DFT results

CeZrGe2O8 in I-4m2; r2SCAN shifted to the HSE06 gap; photon energy at which the direct absorption coefficient reaches 1 μm⁻¹ 3.80 eV; calculated absorption onset energy minus bandgap 0.01 eV; photon energy at which the direct absorption coefficient reaches 10 μm⁻¹ 3.93 eV; α at 589 nm (direct transitions only) 0.00 per μm; ideal PCE at 0.5 μm absorber thickness (direct transitions only) 0.3 %
α-Si3N4, interstitial Al atom; HSE (remark: further charges may be stable); zero-phonon line for electron capture in charge state +2 3.76 eV; lattice relaxation energy for electron capture by the +2 charge state 1.20 eV; luminescence band maximum for radiative capture of an electron by the defect with charge +2 2.57 eV; emission FWHM at 300 K for electron capture in charge state +2 0.70 eV
Y6NiZn5 in Cmmm; r²SCAN; absorption cross section per unit volume of a small sphere in water from 400 to 700 nm 17 μm²/μm³; absorption cross section per unit volume of a small sphere in water from 700 to 1350 nm 8.3 μm²/μm³
gamma-MnO2 in C2/m; r2SCAN+U and HSE06; wavenumber ν̃ of the most intense IR line 512 cm^-1; intensity of the strongest IR band 1047 km/mol; total integrated IR intensity 3954 km/mol; highest longitudinal-optic (LO) polar mode frequency 824 cm^-1
B2 LaMg in Pm-3m; PBE0; cell length a 3.980 angstrom [experiment: a = 3.97 Å (CsCl type)]
RhPtSn2 in P-3m1; r²SCAN; spectral reflectance R(λ) at 450 nm 50 %; spectral reflectance R(λ) at 550 nm 55 %; spectral reflectance R(λ) at 633 nm 62 %; spectral reflectance R(λ) at 650 nm 62 %
Fr2PoBr6 in Fm-3m; r2SCAN+SOC; valence-band spin-splitting energy 0.00 meV; valence-band spin-splitting constant 0.00 eV Å; conduction-band spin splitting 0.00 meV; conduction band spin splitting parameter αc 0.00 eV Å
Hg3SSe2 in P3m1, -2% uniaxial strain parallel to [0001]; r²SCAN; cell length a 4.345 angstrom; lattice constant c 20.78 angstrom; crystal density 7.739 g/cc; mean distance to the closest neighbouring atom 2.627 angstrom; shortest Se–neighbor distance in the first coordination shell 2.656 angstrom; largest Se–ligand distance in the first coordination shell 2.692 angstrom
W6AgRh17 in C2; vdW-DF3-opt1; mean density of states in a window of roughly ±0.4 eV centred on EF 0.719 states/eV per atom
Cu2MgSiTe3S in Cm, negative charge carriers (e⁻); r2SCAN+SOC; maximum S²σ/τ at 300 K 8.3 ×10¹⁰ W/(m K² s); maximum S²σ/τ at 600 K 25 ×10¹⁰ W/(m K² s); maximum S²σ/τ at 900 K 39 ×10¹⁰ W/(m K² s)
VFePt6 in P4/mmm; r2SCAN+SOC; magnetic anisotropy constant K 4.38 MJ/m³; magneto-crystalline anisotropy energy E_MCA 1.6 meV per magnetic atom; hardness parameter κ 3.83; theoretical limit of the magnetic energy product (BH)_max 75 kJ/m³; spin part of the magnetisation 0.61 T
Cs2Ba3O in Pmmn; r2SCAN, from the optical spectrum; intraband plasma energy ħω_p 2.04 eV
Bi2TeI in R-3m, negative charge carriers (e⁻); r2SCAN+SOC (remark: The undoped crystal's own electrons and holes change the coefficient by 10 μV/K or more up to 10²⁰ per cm³ at 300 K, up to 10²⁰ at 600 K and up to 10²⁰ at 900 K, and the second set's often at heavier doping and lower temperature too. Those values hang on the overlap, and on giving electrons and holes the same relaxation time. r2SCAN can close a real gap. HSE06 gives these bands no gap); 300 K Seebeck coefficient when doped to 1e+19 carriers per cubic centimeter -15 uV/K; 300 K Seebeck coefficient when doped to 1e+20 carriers per cubic centimeter -52 uV/K
BaMnV2O8 in C2/m; r2SCAN+U and HSE06; wavenumber ν̃ of the most intense IR line 684 cm^-1; intensity of the strongest IR band 4770 km/mol; total integrated IR intensity 15462 km/mol; highest longitudinal-optic (LO) polar mode frequency 984 cm^-1
PtTiS4 in C2/m; r2SCAN+rVV10; shortest Pt–S distance 2.39 angstrom; shortest Ti–S distance 2.43 angstrom
Cs2PbZn2S4 in C2/m, (001) biaxial strain, ε = +1.6%; SCAN; electron effective mass 0.50 m0
Ba2Au3Bi5 in Ibam; r2SCAN+rVV10; mean atomic volume 30.8 Å^3/atom
Zr4ZnO2 in Cmcm; r²SCAN; zinc electric field gradient (Vzz) 2.01 ×10²¹ V/m²; η of the EFG at Zn 0.12; magnitude of CQ(Zn) 5.92 MHz; position of the highest-frequency peak in the zinc NQR spectrum 1.77 MHz; oxygen electric field gradient (Vzz) 2.02 ×10²¹ V/m²; η of the EFG at O 0.59
Ca2Mg3Ir in P63/mmc; r²SCAN; formation energy from the elements -0.23 eV per atom
YNiSiC in P4/nmm; r²SCAN; number of 4d electrons per yttrium atom in filled states 1.9; number of 3d electrons per nickel atom in filled states 8.9; Ni 3d-band center vs. EF (occupied states) -2.40 eV; number of 3p electrons per silicon atom in filled states 2.8; number of 2p electrons per carbon atom in filled states 3.4; C 2p-band center vs. EF (occupied states) -2.49 eV
PtSnSi in R-3m; r²SCAN; shear modulus 26.3 GPa; tensile modulus 71.7 GPa; Poisson ratio 0.36; crystal density 9.55 g/cc; inverse volume compressibility 87.5 GPa; elastic anisotropy (universal index) 1.2
HgSn2Bi2 in P4/mbm; r2SCAN+rVV10; interband ε2 at 0.5 eV 95; interband ε2 at 0.75 eV 56; interband ε2 at 1 eV 47; interband ε2 at 1.25 eV 43; interband ε2 at 1.5 eV 39; interband ε2 at 2 eV 38
LaIrIn4 in Pmma; r²SCAN; average La Bader charge 1.39 e; average Ir Bader charge -1.44 e; average In Bader charge 0.01 e
Au2MoO4 in Fd-3m; HSE; electron effective mass 1.30 m0
Cd4Te2SeS in I-42m; r2SCAN+rVV10; average Cd Bader charge 0.74 e; average Te Bader charge -0.61 e; average Se Bader charge -0.82 e; average S Bader charge -0.93 e
PbSn2Mg2Te5 in I4mm, uniaxial ε_[110] = +3%, ε⊥ = 0; TASK; calculated band gap Eg 1.05 eV
Cr2V2OF6 in Fd-3m; r2SCAN+U; net magnetization 0.98 T
MgS (100) [Fm-3m]/HfO2 (001) [P42/nmc] junction, fit 2; r2SCAN+rVV10; W_sep 0.625 J/m2; shortest interatomic distance across the interface 2.12 angstrom; interface dipole potential -0.00381 eV
NiSiO3 in C2/c; r2SCAN+U (remark: without LO-TO splitting); top zone-centre optical mode 1048 cm^-1
PrCuAl3 in I4mm; r²SCAN; root mean square atomic displacement (Pr, ∥ c, 298 K) 0.080 angstrom; root mean square atomic displacement (Pr, ⊥ c, 298 K) 0.069 angstrom; root mean square atomic displacement (Cu, ∥ c, 298 K) 0.085 angstrom; root mean square atomic displacement (Cu, ⊥ c, 298 K) 0.087 angstrom; root mean square atomic displacement (Al, ∥ c, 298 K) 0.085 angstrom; root mean square atomic displacement (Al, ⊥ c, 298 K) 0.085 angstrom
Ti5In4Al in P4/mmm; r²SCAN; logarithmic derivative of the magnetic moment with respect to volume 2.63; inverse volume compressibility 99.8 GPa
KMo2S4 in P2; HSE; calculated Eg (direct) 1.14 eV; calculated band gap in the presence of spin-orbit coupling 0.70 eV